{"formula": "Ga7Rb", "sg": "R-3m", "xc": "DFT-r2SCAN", "unit cell volume (hexagonal axes, Z = 6) [Å³]": 1079, "volume per atom [Å³]": 22.48}
{"formula": "MgCdZn2O4", "sg": "P3m1", "xc": "DFT-PBEsol", "unit cell volume (16 atoms) [Å³]": 205.1}
{"formula": "AlGa2AsSb2", "sg": "P1", "xc": "PET-OMAD-S (machine-learned potential)", "unit cell volume [Å³]": 159.8, "number of atoms in the cell": 6}
{"formula": "CsTaSe3", "sg": "P63mc", "xc": "DFT-r2SCAN", "unit cell volume [Å³]": 316.9, "number of atoms in the cell": 10, "volume per atom [Å³]": 31.69}
{"formula": "ZnSiO3", "sg": "R3c", "xc": "PET-OMAD-S+D3(BJ) (machine-learned potential)", "unit cell volume (hexagonal axes, Z = 6) [Å³]": 249.2}
{"formula": "BiAsSb2S3Te3", "sg": "Pm", "xc": "r²SCAN+D3(BJ)", "unit cell volume (Z = 1) [Å³]": 281.9}
{"formula": "alpha-Zr2N2S", "xc": "HISS", "unit cell volume (Z = 1) [Å³]": 71.71}
{"formula": "In2B2As3Sb", "sg": "Cm", "xc": "DFT-PBEsol", "unit cell volume [Å³]": 335.2, "number of atoms in the cell": 16}
{"formula": "TaCoGe", "sg": "F-43m", "xc": "DFT (LDA)", "unit cell volume [Å³]": 175.4, "number of atoms in the cell": 12, "volume per atom [Å³]": 14.62}
{"formula": "Al2PSb", "sg": "P-4m2", "xc": "DFT-PBEsol", "unit cell volume [Å³]": 98.23, "number of formula units Z": 1}
{"formula": "TlIBr2", "sg": "R-3m", "xc": "r²SCAN+rVV10", "unit cell volume (hexagonal axes) [Å³]": 532.6, "number of atoms in the cell": 12, "volume per atom [Å³]": 44.38}
{"formula": "CoTaSi", "sg": "Pnma", "xc": "DFT-PBEsol", "unit cell volume (12 atoms) [Å³]": 155.4}
{"formula": "Pt7Co2", "sg": "Fmmm", "xc": "EAM (force field)", "unit cell volume [Å³]": 507.0, "number of formula units Z": 4, "volume per atom [Å³]": 14.08}
{"formula": "SnPbCs2IBr5", "sg": "Pmmm", "xc": "revPBE+D3(BJ)", "unit cell volume [Å³]": 415.7, "number of formula units Z": 1, "volume per atom [Å³]": 41.57}
{"formula": "Si3GeSn2", "sg": "P3m1", "xc": "r²SCAN-L", "unit cell volume [Å³]": 151.8, "number of formula units Z": 1}
{"formula": "CeCs2I2Br4", "sg": "I4/mmm", "xc": "r²SCAN+rVV10", "unit cell volume (Z = 2) [Å³]": 721.3, "volume per atom [Å³]": 40.07}
{"formula": "Ba4SbAsBr2", "sg": "I-4m2", "xc": "AM05", "unit cell volume (16 atoms) [Å³]": 632.3}
{"formula": "ZnMg", "sg": "P-6m2", "xc": "DFT-PBE", "unit cell volume [Å³]": 37.09, "number of formula units Z": 1, "volume per atom [Å³]": 18.55}
{"formula": "CsO3Cl", "sg": "Pnma", "xc": "MACE-MPA-0 (machine-learned potential)", "unit cell volume (Z = 4) [Å³]": 480.4, "volume per atom [Å³]": 24.02}
{"formula": "Sc2GeTe4", "sg": "R-3m", "xc": "rVV10", "unit cell volume (hexagonal axes, Z = 3) [Å³]": 660.7, "volume per atom [Å³]": 31.46}
{"formula": "D022 Ni3Nb", "xc": "SevenNet-l3i5 (machine-learned potential)", "unit cell volume (8 atoms) [Å³]": 99.36, "volume per atom [Å³]": 12.42}
{"formula": "Al5Mo", "sg": "P6322", "xc": "DFT-r2SCAN", "unit cell volume [Å³]": 181.3, "number of atoms in the cell": 12}
{"formula": "A15 Mo3Si", "sg": "Pm-3n", "xc": "PET-OMat-S (machine-learned potential)", "unit cell volume [Å³]": 117.9, "number of formula units Z": 2, "volume per atom [Å³]": 14.74}
{"formula": "HfZrTiSe6", "sg": "Cm", "xc": "rev-vdW-DF2", "unit cell volume [Å³]": 428.1, "number of formula units Z": 2, "volume per atom [Å³]": 23.78}
{"formula": "AlGaYN3", "sg": "Imm2", "xc": "revTPSS", "unit cell volume [Å³]": 132.4, "number of atoms in the cell": 12}
{"formula": "In2ZnCsAs3", "sg": "P42/mmc", "xc": "r²SCAN+rVV10", "unit cell volume (14 atoms) [Å³]": 400.7, "volume per atom [Å³]": 28.62}
{"formula": "Al6P4SbAs", "sg": "C222", "xc": "DFT-PBEsol", "unit cell volume [Å³]": 530.9, "number of formula units Z": 2, "volume per atom [Å³]": 22.12}
{"formula": "Fe2K3Se4", "sg": "Pnma", "xc": "r²SCAN+rVV10", "unit cell volume [Å³]": 986.8, "number of formula units Z": 4}
{"formula": "ordered GaAlTe1.5Se1.5", "sg": "Cm", "xc": "r²SCAN+rVV10", "unit cell volume (20 atoms) [Å³]": 519.7}
{"formula": "C12H12O3S", "sg": "P-1", "xc": "r²SCAN+rVV10", "unit cell volume (Z = 2) [Å³]": 537.0}
{"formula": "K3LiO2", "sg": "Pn-3m", "xc": "DFT-PBEsol", "unit cell volume [Å³]": 227.4, "number of atoms in the cell": 12}
{"formula": "TaWAs3", "sg": "C2/m", "xc": "DFT-PBEsol", "unit cell volume [Å³]": 354.7, "number of formula units Z": 4}